First-principles data

monoclinic zinc tantalum oxide (Zn$_2$Ta$_2$O$_7$) in C2/m; HSE06 hybrid DFT; computed minimum vertical gap between the valence and conduction bands: 5.28 eV; bandgap calculated with spin–orbit coupling (SOC): 5.13 eV; computed lowest direct bandgap including spin-orbit interaction: 5.27 eV